Calculated properties

With r²SCAN+rVV10, we obtain for CeIn<sub>2</sub>PuSe<sub>4</sub> (No. 10) a first-neighbor distance r(Pu–Se) of 2.93 angstrom, a first-neighbor distance r(Ce–Se) of 2.97 angstrom and a first-neighbor distance r(In–Se) of 3.26 angstrom. With r²SCAN+rVV10, we obtain for Zr(HPO<sub>3</sub>)<sub>2</sub> (No. 147) a r.m.s. amplitude of thermal vibration of O along the c-axis at T = 298 K of 0.178 angstrom and an O RMS displacement ⊥ c at 298 K of 0.122 angstrom. With DFT (r2SCAN), we obtain for Sc<sub>2</sub>Hf<sub>2</sub>Zr (No. 166) a plasma energy ħω_p of 2.96 eV, a square root of the mean-square Fermi velocity of 2.52 ×10⁵ m/s, a resistivity–mean free path product (ρλ) of 15.2 ×10⁻¹⁶ Ω m², a minimum plasma frequency of 1.94 eV, a largest principal plasma frequency of 3.35 eV and a resistivity–mean free path product along the best axis of 12.1 ×10⁻¹⁶ Ω m². Calculations on a B-for-Si substitution in 21R-SiC (3a site (0, 0, 0.24), most favorable growth conditions for the defect) with r²SCAN with HSE06 band edges (remark: further charges may be stable) yield an E<sub>form</sub> at the VBM (q = -1) of 2.98 eV. Calculations on CoHPO<sub>4</sub>·H<sub>2</sub>O (No. 148) with r²SCAN+U shifted to the HSE06 gap yield an energy at which direct absorption first reaches 1 per micrometre of 5.61 eV, a calculated E<sub>onset</sub> − E<sub>g</sub> of 0.76 eV, an energy at which direct absorption first reaches 10 per micrometre of 7.34 eV, a linear absorption coefficient (direct transitions, 589 nm) of 0.00 per μm and an ideal solar cell efficiency for a 0.5 μm thick absorber with direct absorption only of 0.0 %. With r²SCAN+rVV10, we obtain for Cu<sub>2</sub>HgSiSe<sub>4</sub>(010) covered by Zr(10-10), fit 2 (remark: this method failed a lab check: work of separation) an ideal work of separation of 2.78 J/m2. Calculations on a Nb-for-Ge substitution in α-GeTe (1/27 substitution) with PET-OMat-S (machine-learned potential) yield a substitution energy E<sub>sub</sub> of 0.92 eV. With hybrid DFT (HSE06), we obtain for InSn (No. 123) (+2% axial strain along [100] at fixed cross-section) a density of states within about 0.2 eV of the Fermi energy of 0.442 states/eV per atom, an avg. Fermi velocity v<sub>F</sub> of 12.13 10⁵ m/s and a uniaxial stress (tension positive) of 1.647 GPa. Calculations on ordered InSb<sub>0.75</sub>P<sub>0.25</sub> (No. 25) with r²SCAN+rVV10 yield a C<sub>44</sub> of 31.9 GPa, a C<sub>55</sub> of 32.0 GPa and a C<sub>66</sub> of 16.2 GPa. With r²SCAN+U, we obtain for CeMoO<sub>4</sub>Cl (No. 14) a depth of the opposite-spin VBM below the overall VBM of 1.80 eV and a conduction band edge splitting ΔE<sub>c</sub> between spin channels of 0.02 eV. With DFT (r2SCAN), we obtain for La<sub>3</sub>Zn<sub>3</sub>Al<sub>2</sub> (No. 63) a crystal density of 5.74 g/cm³, a formation energy ΔE<sub>cp</sub> relative to the most competing phases of 19 meV/atom, a cohesive energy of the solid of 3.35 eV atom⁻¹ and a DOS at the Fermi level of 0.61 per eV per atom. Calculations on KLiPuBr<sub>5</sub> (No. 15) with r²SCAN+rVV10 shifted to the HSE06 gap yield a RI (long-wavelength limit) of 1.70, an ε<sub>∞</sub> of 2.88, an optical constant n at 589 nm of 1.72, a Δn (long-wavelength limit) of 0.015, a 589 nm birefringence of 0.013 and a V-number of 36.